Simulation summary

Q: What does r2SCAN with spin–orbit coupling give for ordered Cs1.5Rb0.5KAs (space group P3m1, no. 156)?
A: The valence-band spin splitting is 0.00 meV and the spin splitting of the conduction band is 0.00 meV.

Q: What does r2SCAN+rVV10 give for Bi5Se5S2 (space group C2/m, no. 12)?
A: The modulus of rigidity (G) is 14.9 GPa, the E-modulus is 39.7 GPa, the Poisson ratio is 0.34, the density ρ is 7.44 g/cm3, the bulk modulus under hydrostatic loading is 39.6 GPa and the universal anisotropy is 0.81.

Q: What does r²SCAN give for ZrNi6Ge6 (space group P6/mmm, no. 191)?
A: The calculated band gap Eg is 0.00 eV.

Task: estimate the r2SCAN+rVV10 result for C14H14B2CuN2O8S4 (space group P-1).
Answer: Cu local moment 0.42 μ_B